| compound | space group | theory | remark | formation energy from the elements [eV/atom] | lab value |
|---|---|---|---|---|---|
| TaRe₃Se₆Te₂ | P6̄m2 | LDA | doubtful: it includes the strain energy of another functional's geometry | -0.13 | - |
| LaRhZn | P6̄2m | HSE06 | doubtful: it includes the strain energy of another functional's geometry | -0.77 | - |
| NbO-type molybdenum mononitride | - | r²SCAN | - | -0.44 | MoN (phase not stated): formation enthalpy = -17 kcal/mol |
| Mn₅Rh₆Si | Immm | r²SCAN | - | -0.57 | - |
| Ba₄HgO | Cmcm | rev-vdW-DF2 | - | -1.07 | - |
| YTc₂ | Pnma | r²SCAN | - | -0.14 | - |
| ZrTiSi | P4/nmm | LDA | doubtful: it includes the strain energy of another functional's geometry | -0.82 | - |
| MnP4O11 | P21/c | r2SCAN+U | - | -2.35 | - |
| MgAu₂Al | P6₃/mmc | PBEsol | - | -0.54 | - |
| Co2NiGa3 | P-3m1 | r²SCAN | - | -0.25 | - |
| Y2Te3 | R-3 | r2SCAN+rVV10 | - | -1.66 | - |
| Bi₂₄V₂O₄₁ | P222 | r²SCAN | - | -1.45 | - |
| IrGe₂ | Fm3̄m | PBEsol | - | -0.26 | - |
| Fr₃AuSn₄ | Pmmn | r²SCAN | - | -0.38 | - |
| matlockite-type barium fluorobromide | - | r2SCAN+rVV10 | - | -3.48 | - |
| Sc₂HfO | P6₃/mmc | LDA | - | -1.79 | - |
| CoPt₇ | Fm3̄m | SOGGA | - | -0.03 | - |
| Tl₂PbTa₂O₇ | I4/mmm | r²SCAN | - | -2.26 | - |
| VMo3C3 | Pm-3m | r²SCAN | - | -0.11 | - |
| Sr2Ni2Ru2Si3Ge | C2 | PET-OMat-S (machine-learned potential) | - | -0.58 | - |
| Ag2HfWO6 | R-3 | HSE06 | - | -1.92 | - |
| Cs₂GeVF₆ | Fm3̄m | r2SCAN+U | - | -2.74 | - |
| Sr₂Zn₃ | Cmce | r²SCAN | - | -0.20 | - |
| Sc₃Ni₂Ga₉ | Immm | r²SCAN | - | -0.54 | - |
| HfPt₂Cu | Pmmn | r²SCAN | - | -0.94 | - |
| Li4CoAlO6 | C2 | r2SCAN+U | - | -2.09 | - |
| PbNi(SeO4)2 | R-3 | r2SCAN+U | - | -1.03 | - |
| Pt₃AuZn₄ | P4/mmm | PBEsol | - | -0.47 | - |
| V₂MnCo₃Ga₂ | Pn3̄m | r²SCAN | - | -0.28 | - |
| Mn₃Ta₂O₈ | I4₁/a | r²SCAN | - | -2.59 | - |
| CuHg₂GaSe₄ | Ama2 | r²SCAN | - | -0.40 | - |
| VAu | Cmmm | HSE06 | doubtful: it includes the strain energy of another functional's geometry | 0.10 | - |